MgRh4CuGa2 (No. 123) was studied in r²SCAN, where its bulk modulus equals 193 GPa.
Within r2SCAN+rVV10, K2CuP (No. 63) is found to have a pressure derivative of the band gap of -13.0 meV/GPa, a theoretical band gap volume deformation potential of 0.36 eV, a theoretical V(∂E_g^dir/∂V) of 0.89 eV and a K of 27.4 GPa.
Within r2SCAN with HSE06 band edges, an oxygen-site vacancy in HfZrO4 (No. 4) (2a site at (0.43, 0.14, 0.37)) (remark: further charges may be stable) is found to have an E(+2/+1) - E_VBM of 3.52 eV, an E_CBM - E(+2/+1) of 2.19 eV, an E(+1/0) - E_VBM of 4.04 eV, an E_CBM - E(+1/0) of 1.66 eV, an E(0/-1) - E_VBM of 4.91 eV and an E_CBM - E(0/-1) of 0.80 eV.
Within r²SCAN, Mg4CoIn (No. 71) is found to have an elastic stiffness constant C44 of 33.2 GPa, an elastic stiffness constant C55 of 23.9 GPa and an elastic stiffness constant C66 of 10.5 GPa.
Within r2SCAN + SOC, electrons in SrCaYBiO6 (P-1) is found to have a Seebeck coefficient α for a doping density of 1e+18/cm³ at 300 K of -472 μV K⁻¹, a Seebeck coefficient α for a doping density of 1e+19/cm³ at 300 K of -281 μV K⁻¹, a Seebeck coefficient α for a doping density of 1e+20/cm³ at 300 K of -133 μV K⁻¹ and a Seebeck coefficient α for a doping density of 1e+21/cm³ at 300 K of -54 μV K⁻¹.
Within r2SCAN+rVV10, glassy Si0.59H0.34C0.07 (ρ = 2.000 g/cm³) (remark: a learned potential made the glass) is found to have an elastic modulus of 76.3 GPa, a ⟨CN⟩ of 3.99, an average distance between bonded atoms of 2.313 Å, a formation energy of 0.127 eV atom⁻¹ and a calculated pressure of 1.8 GPa.
A neutral Li interstitial in B5N4P (Imm2) (70-atom cell, from the pure elements) was studied in r²SCAN, where its defect formation enthalpy ΔH_f equals 5.0 eV.
Within r²SCAN, LaMgCu17 (R3m) is found to have an unscreened plasma frequency of 4.39 eV, a root-mean-square Fermi velocity of 5.61 ×10⁵ m/s, a ρ_0λ product of 15.4 ×10⁻¹⁶ Ω m², an ω_p,min of 4.14 eV, a largest principal value of ω_p of 4.85 eV and a best-axis ρλ of 12.9 ×10⁻¹⁶ Ω m².
A nanosheet of VPt3S3Se5 (No. 8) (1L nanosheet) was studied in GAM, where its net magnetic moment μ equals 0.1 μB per atom.
Within CHGNet 0.3.0 (machine-learned potential), GeS2 (No. 152) (+0.75% equibiaxial strain in (0001)) is found to have a lowest zone-center optical phonon frequency (negative if imaginary) of 54.68 cm^-1.
Ni(UO2)2(PO4)2·12H2O (P-1) was studied in r2SCAN+U+rVV10, where its energy offset ΔE to the next same-spin valence band equals 0.19 eV and its separation of the valence-band edges of the two spin channels equals 0.21 eV.
SrY2Ag (No. 99) was studied in r²SCAN, where its ρλ product along the least favorable axis equals 128 ×10⁻¹⁶ Ω m² and its spin polarization P of the electric current equals -25 %.
Na2SiO3 (No. 36) was studied in LAK, where its formation energy equals -2.6 eV atom⁻¹. Measurements on it find a formation enthalpy of -363 kcal/mol (298 K).
Within HSE, Zr3TiS8 (No. 215) is found to have a theoretical lowest direct band-gap energy E_dir of 1.521 eV.
Within r2SCAN with HSE06 band edges, silicon replacing aluminum in luzonite-type Ga3AlAs4 is found to have an E(+1/0) - E_VBM of 1.65 eV and an E_CBM - E(+1/0) of 0.01 eV.
Within r²SCAN, La2Y (No. 166) is found to have a net magnetic moment μ of 0.3 μB per atom.
Fr2Rb2CuO2 (No. 12) was studied in r2SCAN+rVV10, where its volume-specific absorption cross-section σ_abs/V of a small sphere in H₂O (400–700 nm) equals 6.8 μm²/μm³ and its volume-specific absorption cross-section σ_abs/V of a small sphere in H₂O (700–1350 nm) equals 11 μm²/μm³.
Within r2SCAN+rVV10 shifted to the HSE06 gap, Ca5Sb3F (No. 140) is found to have a refractive index extrapolated to infinite wavelength of 3.12, an electronic contribution to the dielectric constant of 9.72, a refractive index at a wavelength of 589 nm of 3.73, a double refraction at long wavelengths of 0.216, an optical anisotropy Δn (589 nm) of 0.253 and a direct absorption onset at α = 1 μm⁻¹ of 1.10 eV.
Ca7VN6 (No. 60) was studied in r²SCAN, where its energy above the convex hull equals 83 meV atom⁻¹, its atomisation energy per atom equals 4.55 eV atom⁻¹ and its crystal density equals 3.11 g/cm^3.
Within GGA-PBEsol, Fe6CoGe (P4/mmm) is found to have a current-weighted average electron MFP ⟨ℓ⟩ at 300 K of 14 nm and a current spin polarization (majority spin positive) of 82 %.
Within r2SCAN+rVV10, Gd2I5 (P21/m) is found to have a theoretical band-gap energy of 0.4 eV.
Zn2CrV3O8 (No. 148) was studied in r2SCAN+U shifted to the HSE06 gap, where its refractive index extrapolated to infinite wavelength equals 2.13, its electronic contribution to the dielectric constant equals 4.53, its refractive index at a wavelength of 589 nm equals 2.23, its double refraction at long wavelengths equals 0.076, its optical anisotropy Δn (589 nm) equals 0.136 and its constringence equals 11.
Pt2AsTe (No. 160) was studied in r2SCAN+rVV10, where its Pt-5d N(E_F) per eV per Pt atom equals 0.22, its As-4s N(E_F) per eV per As atom equals 0.029, its As-4p N(E_F) per eV per As atom equals 0.43, its Te-5s N(E_F) per eV per Te atom equals 0.017 and its Te-5p N(E_F) per eV per Te atom equals 0.47.
La2Zn4InSi3 (No. 115) was studied in r²SCAN, where its distance between the nearest zinc and silicon atoms equals 2.39 Å, its distance between the nearest zinc and indium atoms equals 2.62 Å and its distance between the nearest lanthanum and zinc atoms equals 3.31 Å.